Within r²SCAN, the 99Ru Mössbauer resonance in BaRuZn2In (P4/mmm, No. 123) is found to have a δIS (Ru, rel. to Ru metal) of -0.35 mm/s and a Ru quadrupole coupling constant of 0.06 mm/s.
Within r²SCAN, the 99Ru Mössbauer resonance in Ni2RuInB (P4/mmm, No. 123) is found to have a δIS (Ru, rel. to Ru metal) of -0.50 mm/s, a Ru quadrupole coupling constant of -0.66 mm/s, a zz component of the Ru electric-field-gradient tensor in its principal axis system of -8.53 ×10²¹ V/m² and a Ru-site field-gradient asymmetry parameter of 0.00.
Within r²SCAN, the 99Ru Mössbauer resonance in TiMnRu2 (Fm-3m, No. 225) is found to have a δIS (Ru, rel. to Ru metal) of -0.08 mm/s, a Ru quadrupole coupling constant of 0.10 mm/s, a zz component of the Ru electric-field-gradient tensor in its principal axis system of 1.35 ×10²¹ V/m² and a Ru-site field-gradient asymmetry parameter of 0.00.
The 99Ru Mössbauer resonance in Ta6Cr5Ru (Immm, No. 71) was studied in r²SCAN, where its δIS (Ru, rel. to Ru metal) equals 0.15 mm/s, its Ru quadrupole coupling constant equals -0.03 mm/s, its zz component of the Ru electric-field-gradient tensor in its principal axis system equals -0.41 ×10²¹ V/m² and its Ru-site field-gradient asymmetry parameter equals 0.58.